crystal; space group; method; result
tetragonal PtAu2Zn; P4mm; PET-OMat-S (machine-learned potential); unit-cell volume (Z = 1) 65.28 Å³
orthorhombic ScH2I; Pcca; r2SCAN; "unit-cell volume 315.2 Å³; number of atoms in the cell 16; volume per atom 19.70 Å³"
tetragonal K2VFCl4; P4/mmm; rSCAN; unit-cell volume (8 atoms) 203.7 Å³
Sc3NiAl4; Im-3m; PBEsol; unit-cell volume (16 atoms) 276.2 Å³
tetragonal SrPt2Ge2; I4/mmm; r2SCAN; "unit-cell volume 200.8 Å³; number of formula units Z 2"
tetragonal BaYNO; P4/mmm; B1WC; "unit-cell volume 70.09 Å³; number of atoms in the cell 4"
trigonal rubidium hexafluorostannate(IV); P-3m1; PBE; "unit-cell volume 164.1 Å³; number of atoms in the cell 9"
orthorhombic Li3Mn2N2; Pmma; r2SCAN; "unit-cell volume 169.5 Å³; number of formula units Z 2"
cubic vanadium(IV) carbide; -; AM05; "unit-cell volume 69.53 Å³; number of atoms in the cell 8"
rhombohedral Mg2Zn5O7; R3m; PBEsol; "unit-cell volume (hexagonal axes) 498.2 Å³; number of formula units Z 3"
tetragonal Na4BaN2; I41/amd; PBE; "unit-cell volume 628.3 Å³; number of formula units Z 4; volume per atom 22.44 Å³"
monoclinic Na3TlF6; P21/c; r2SCAN+rVV10; "unit-cell volume 271.0 Å³; number of formula units Z 2"
H4PF; P-43m; LDA; "unit-cell volume (Z = 1) 47.90 Å³; volume per atom 7.983 Å³"
monoclinic ordered SrMo0.5W0.5O3; C2/m; PBEsol; "unit-cell volume 248.6 Å³; number of atoms in the cell 20"
orthorhombic Mg2In; Pmmn; PBEsol; "unit-cell volume (6 atoms) 135.0 Å³; volume per atom 22.50 Å³"
orthorhombic Al6AsSb5; Pmm2; PBEsol; "unit-cell volume 338.3 Å³; number of formula units Z 1"